Calculated properties

According to r2SCAN, Bi2MgO6 (P42/mnm) (at 600 K) has a κ$_{lat}$ (a axis) of 5.9 W/(m·K), a κ$_{lat}$ (b axis) of 5.9 W/(m·K) and a lattice thermal conductivity along the c axis of 6.0 W/(m·K).
According to r2SCAN, Hf$_{3}$Zn$_{3}$N (Fd$\bar{3}$m, No. 227) (300 K) (remark: metallic, and in good metals electrons carry most of the heat; the lattice part leaves out scattering by electrons, so may be too high) has a lattice heat conductivity of 4.7 W/(m·K), a lattice thermal conductivity κ$_{l}$ in the absence of isotopic disorder of 4.8 W/(m·K), a κ$_{ph}$ with boundary scattering for 100 nm grains of 3.1 W/(m·K), a phonon thermal diffusivity of 1.9 mm²/s, a constant-volume heat capacity of 2.49 MJ/(m³ K) and a heat-capacity-weighted anharmonic linewidth-to-frequency ratio in percent of 0.61.
At the r2SCAN level, Bi$_{4}$Ta$_{2}$O$_{11}$ (P$\bar{1}$, No. 2) (300 K) shows a lattice heat conductivity of 1.5 W/(m·K), a lattice thermal conductivity κ$_{l}$ in the absence of isotopic disorder of 1.5 W/(m·K), a κ$_{ph}$ with boundary scattering for 100 nm grains of 1.4 W/(m·K), a phonon thermal diffusivity of 0.66 mm²/s, a constant-volume heat capacity of 2.34 MJ/(m³ K) and a heat-capacity-weighted anharmonic linewidth-to-frequency ratio in percent of 6.1.
At the r²SCAN+U level, FeSn(BO3)2 (P-1) (at 600 K) shows a lattice heat conductivity of 6.3 W/(m·K), a lattice thermal conductivity κ$_{l}$ in the absence of isotopic disorder of 6.5 W/(m·K), a κ$_{ph}$ with boundary scattering for 100 nm grains of 4.8 W/(m·K), a phonon thermal diffusivity of 1.8 mm²/s, a constant-volume heat capacity of 3.55 MJ/(m³ K) and a heat-capacity-weighted anharmonic linewidth-to-frequency ratio in percent of 2.2.
According to r²SCAN+U, olivine manganese orthogermanate (300 K) has a lattice heat conductivity of 3.8 W/(m·K), a lattice thermal conductivity κ$_{l}$ in the absence of isotopic disorder of 3.8 W/(m·K), a κ$_{ph}$ with boundary scattering for 100 nm grains of 2.8 W/(m·K), a phonon thermal diffusivity of 1.4 mm²/s, a constant-volume heat capacity of 2.65 MJ/(m³ K) and a heat-capacity-weighted anharmonic linewidth-to-frequency ratio in percent of 3.3.
At the r2SCAN level, InGaO$_{2}$ (R$\bar{3}$m, No. 166) (600 K) (remark: metallic, and in good metals electrons carry most of the heat; the lattice part leaves out scattering by electrons, so may be too high) shows a lattice heat conductivity of 8.2 W/(m·K), a lattice thermal conductivity κ$_{l}$ in the absence of isotopic disorder of 8.2 W/(m·K), a κ$_{ph}$ with boundary scattering for 100 nm grains of 6.0 W/(m·K), a phonon thermal diffusivity of 2.7 mm²/s, a constant-volume heat capacity of 3.09 MJ/(m³ K) and a heat-capacity-weighted anharmonic linewidth-to-frequency ratio in percent of 4.0.
According to r2SCAN, Mg$_{2}$ScNbO$_{6}$ (R3, No. 146) (600 K) has a lattice heat conductivity of 4.3 W/(m·K), a lattice thermal conductivity κ$_{l}$ in the absence of isotopic disorder of 4.4 W/(m·K), a κ$_{ph}$ with boundary scattering for 100 nm grains of 3.5 W/(m·K), a phonon thermal diffusivity of 1.2 mm²/s, a constant-volume heat capacity of 3.48 MJ/(m³ K) and a heat-capacity-weighted anharmonic linewidth-to-frequency ratio in percent of 3.8.
According to r²SCAN+rVV10, Ba$_{2}$I$_{3}$Br (C2/m, No. 12) (300 K) has a lattice heat conductivity of 0.73 W/(m·K), a lattice thermal conductivity κ$_{l}$ in the absence of isotopic disorder of 0.73 W/(m·K), a κ$_{ph}$ with boundary scattering for 100 nm grains of 0.55 W/(m·K), a phonon thermal diffusivity of 0.84 mm²/s, a constant-volume heat capacity of 0.87 MJ/(m³ K) and a heat-capacity-weighted anharmonic linewidth-to-frequency ratio in percent of 3.3.
According to r²SCAN+U, Sm$_{2}$NiMnO$_{6}$ (P2$_{1}$/c, No. 14) (600 K) has a lattice heat conductivity of 3.5 W/(m·K), a lattice thermal conductivity κ$_{l}$ in the absence of isotopic disorder of 3.5 W/(m·K), a κ$_{ph}$ with boundary scattering for 100 nm grains of 2.6 W/(m·K), a phonon thermal diffusivity of 1.0 mm²/s, a constant-volume heat capacity of 3.45 MJ/(m³ K) and a heat-capacity-weighted anharmonic linewidth-to-frequency ratio in percent of 4.0.
At the r²SCAN+rVV10 level, BaSeS$_{3}$ (Pnma, No. 62) (300 K) shows a κ$_{lat}$ (a axis) of 1.1 W/(m·K), a κ$_{lat}$ (b axis) of 1.3 W/(m·K) and a lattice thermal conductivity along the c axis of 1.2 W/(m·K).
According to r2SCAN, Gd$_{2}$HfO$_{5}$ (C2/c, No. 15) (300 K) has a κ$_{lat}$ (a axis) of 2.1 W/(m·K), a κ$_{lat}$ (b axis) of 1.9 W/(m·K) and a lattice thermal conductivity along the c axis of 1.8 W/(m·K).
According to r2SCAN, LiGeTaO$_{5}$ (P2$_{1}$/c, No. 14) (300 K) has a κ$_{lat}$ (a axis) of 7.5 W/(m·K), a κ$_{lat}$ (b axis) of 4.2 W/(m·K) and a lattice thermal conductivity along the c axis of 6.7 W/(m·K).
According to r2SCAN, Sr3Ga2O6 (I4/mmm) (at 600 K) has a κ$_{lat}$ (a axis) of 3.3 W/(m·K), a κ$_{lat}$ (b axis) of 3.3 W/(m·K) and a lattice thermal conductivity along the c axis of 2.5 W/(m·K).
At the r²SCAN+rVV10 level, W3MoS8 (P-6m2) (at 600 K) shows a κ$_{lat}$ (a axis) of 87 W/(m·K), a κ$_{lat}$ (b axis) of 87 W/(m·K) and a lattice thermal conductivity along the c axis of 0.71 W/(m·K).
According to r²SCAN+rVV10, Sr2CaTe3 (P-3m1) (at 600 K) has a κ$_{lat}$ (a axis) of 3.0 W/(m·K), a κ$_{lat}$ (b axis) of 3.0 W/(m·K) and a lattice thermal conductivity along the c axis of 3.1 W/(m·K).
At the r2SCAN level, indium gallium zinc oxide (R3m, No. 160) (300 K) shows a κ$_{lat}$ (a axis) of 25 W/(m·K), a κ$_{lat}$ (b axis) of 25 W/(m·K) and a lattice thermal conductivity along the c axis of 17 W/(m·K).